Within r²SCAN+D3(BJ), Al<sub>3</sub>Se<sub>2</sub>S<sub>2</sub> [C2/m, No. 12] is found to have a formation energy per atom of -0.96 eV atom⁻¹.
Within HSE06, Ca2ZnFeSi4O12 [C2] is found to have a largest sphere-integrated Fe moment magnitude of 3.48 μB.
FeNi<sub>9</sub>Al<sub>2</sub> [P4/mmm, No. 123] was studied in r2SCAN, where its Drude plasma energy ħΩ_p equals 4.10 eV, its v<sub>F</sub>,rms equals 4.01 ×10⁵ m/s, its electrical resistivity times electron MFP equals 14.4 ×10⁻¹⁶ Ω m², its minimum unscreened plasma frequency equals 3.68 eV, its ħω_p (max) equals 4.29 eV and its resistivity × MFP along the best axis equals 13.3 ×10⁻¹⁶ Ω m².
F-43m GaAs(111)B on P63mc CdS(10-10) was studied in r²SCAN+rVV10 with HSE06 band edges, where its valence band offset ΔE<sub>v</sub> (positive if lower in CdS) equals 1.28 eV and its conduction band offset ΔE<sub>c</sub> (positive if lower in CdS) equals 0.40 eV.
SrLa2GeN [P4/mmm] was studied in r²SCAN+rVV10, where its interband contribution to ε<sub>2</sub> at 0.5 eV equals 19, its interband contribution to ε<sub>2</sub> at 0.75 eV equals 16, its interband contribution to ε<sub>2</sub> at 1 eV equals 9.8, its interband contribution to ε<sub>2</sub> at 1.25 eV equals 6.3, its interband contribution to ε<sub>2</sub> at 1.5 eV equals 8.8 and its interband contribution to ε<sub>2</sub> at 2 eV equals 12.
Sc4MgCuGa2 [R-3m] was studied in r2SCAN, where its Sc 3d partial density of states at the Fermi level per eV per Sc atom equals 1.11, its Cu 3d partial density of states at the Fermi level per eV per Cu atom equals 0.18, its Ga 4s partial density of states at the Fermi level per eV per Ga atom equals 0.015 and its Ga 4p partial density of states at the Fermi level per eV per Ga atom equals 0.069.
CsPbRhF<sub>6</sub> [Imma, No. 74] was studied in r2SCAN, where its closest Rh–F contact distance equals 1.98 Å, its closest Pb–F contact distance equals 2.40 Å and its closest Cs–F contact distance equals 3.02 Å.
Within r²SCAN+rVV10, Mo<sub>4</sub>N<sub>3</sub> [Imm2, No. 44] is found to have a formation energy per atom of -0.32 eV atom⁻¹.
Within r2SCAN, CsKAgSb [P2<sub>1</sub>/m, No. 11] is found to have a lowest optical-branch frequency at the BZ center (negative for an imaginary mode) of 41.12 cm⁻¹.
Cu2HgSnSe3S [Cm] (at 300 K) was studied in r2SCAN, where its ω at 50% κ<sub>ph</sub> accumulation equals 21 cm⁻¹ and its ω at 90% κ<sub>ph</sub> accumulation equals 76 cm⁻¹.
MgNbCoIr [F-43m, No. 216] was studied in r2SCAN, where its Nb 4d partial density of states at the Fermi level per eV per Nb atom equals 0.61, its Co 3d partial density of states at the Fermi level per eV per Co atom equals 0.32 and its Ir 5d partial density of states at the Fermi level per eV per Ir atom equals 0.26.
Within r2SCAN, CsSbH [C2/m, No. 12] is found to have a B<sub>0</sub> of 9 GPa.
WGa3 [Pmm2] was studied in r2SCAN, where its average volume per atom equals 15.4 Å^3/atom.
a hexagonal BeO(10-10)/tetragonal ZnCN<sub>2</sub>(100) junction was studied in r²SCAN+rVV10, where its separation work equals 0.666 J/m2, its minimum interfacial distance equals 1.85 Å and its interface dipole Δ equals -0.0149 eV.
TiGaBr<sub>6</sub> [R-3, No. 148] was studied in PBEsol, where its average volume per atom equals 25.9 Å^3/atom.
The O<sub>N</sub> defect in LiAl(NH<sub>2</sub>)<sub>4</sub> [P2<sub>1</sub>/c, No. 14] (4e site (0.31, 0.24, 0.02), in equilibrium with the decomposition products of the host) was studied in r²SCAN+rVV10 with HSE06 band edges (remark: further charges may be stable), where its formation energy ΔE<sub>f</sub> with the Fermi level at the center of the bandgap equals 0.86 eV.
Within r²SCAN+rVV10 with HSE06 band edges, the Li<sub>Hg</sub> defect in HgZn<sub>2</sub>Se<sub>3</sub> [Cc, No. 9] (growth conditions most conducive to defect formation) is found to have a formation energy ΔE<sub>f</sub> with the Fermi level at the center of the bandgap of 0.14 eV.
Sc<sub>3</sub>GaAlN<sub>5</sub> [R3m, No. 160] (under uniaxial strain of +3% in the [0001] direction) was studied in PBEsol, where its lowest optical-branch frequency at the BZ center (negative for an imaginary mode) equals 55.98 cm⁻¹, its average high-frequency dielectric constant equals 6.477, its n<sub>avg</sub> (long-wavelength limit, mean over directions) equals 2.545 and its birefringence (n<sub>e</sub> − n<sub>o</sub>) equals -0.068.
Within r2SCAN, boron replacing germanium at the interface between PdGe(001) and Ge(111) (areal density 1.2 × 10¹⁴ cm⁻²) (remark: the Fermi level reaches a band edge; an idealized interface; this method failed its lab check) is found to have a ΔSBH for electrons (doped − undoped) of 0.12 eV.
Within r2SCAN, Ca<sub>2</sub>Rh<sub>4</sub>ZnGa<sub>3</sub> [P-4m2, No. 115] is found to have a B<sub>0</sub> of 114 GPa.
NH4CdPO4·H2O [Pnma] was studied in r²SCAN+rVV10 shifted to the HSE06 gap, where its static index of refraction (electronic only) equals 1.61, its high-frequency dielectric constant equals 2.60, its refractive index at 589 nm equals 1.63, its optical birefringence (λ → ∞) equals 0.016, its birefringence (λ = 589 nm) equals 0.016 and its Abbe no. equals 68.
Rb<sub>2</sub>CdZnSb<sub>2</sub> [P-6m2, No. 187] was studied in PET-MAD-S 1.6+D3(BJ) (machine-learned potential), where its formation energy per atom equals -0.49 eV atom⁻¹.
Within r2SCAN, La<sub>2</sub>InO<sub>2</sub> [I4/mmm, No. 139] is found to have a centroid of the phonon DOS of 205 cm⁻¹, a Debye temperature Θ<sub>D</sub> based on the mean phonon frequency ⟨ω⟩ of 393 K, a maximum phonon gap of 60 cm⁻¹, a zero-point vibrational energy of 38.1 meV/atom and a c<sub>v</sub> at 298 K of 0.263 J/g·K.
Within r²SCAN+rVV10, BaBi<sub>2</sub>Sb [P4/mmm, No. 123] is found to have a real part of the dielectric function at 633 nm of -18 and an imaginary part of the dielectric function at 633 nm of 14.
Within r2SCAN, Ga4SbAs3 [Cm] is found to have a mean As–neighbor distance (4 nearest neighbors) of 2.480 Å and a mean Sb–neighbor distance (4 nearest neighbors) of 2.589 Å.
ZnIn2SeS3 [P1] was studied in HSE06, where its calculated minimum vertical gap between the valence and conduction bands equals 2.37 eV and its calculated SOC-corrected band gap equals 2.34 eV.
Ta<sub>2</sub>NbOs<sub>2</sub> [I4/mmm, No. 139] was studied in r2SCAN, where its average volume per atom equals 16.5 Å^3/atom.
Within HSE06, CrB<sub>3</sub> [R-3m, No. 166] (remark: doubtful: it includes the strain energy of another functional's geometry) is found to have a formation energy per atom of -0.04 eV atom⁻¹.
Within HSE06, Zr2AlIn [I4/mmm] (on the lattice of Zr2ZnIn) is found to have a DOS near E<sub>F</sub> (about ±0.2 eV) of 0.533 states/eV per atom and a ⟨v<sub>F</sub>⟩ of 5.681 10⁵ m/s.
BaOs<sub>2</sub>P<sub>2</sub> [I4/mmm, No. 139] was studied in r2SCAN, where its worst-axis resistivity scaling figure of merit ρ<sub>0</sub> × λ equals 47.2 ×10⁻¹⁶ Ω m².
YRhBi<sub>2</sub> [P4/nmm, No. 129] was studied in r²SCAN+rVV10, where its magnetic moment equals 0.10 μB/atom.
Within r2SCAN, HfZr<sub>3</sub>Pt<sub>2</sub> [P4mm, No. 99] is found to have a stiffness coefficient c<sub>11</sub> of 249 GPa, a stiffness coefficient c<sub>12</sub> of 110 GPa, a stiffness coefficient c<sub>13</sub> of 119 GPa, a stiffness coefficient c<sub>33</sub> of 171 GPa, a stiffness coefficient c<sub>44</sub> of 74.3 GPa and a stiffness coefficient c<sub>66</sub> of 58.8 GPa.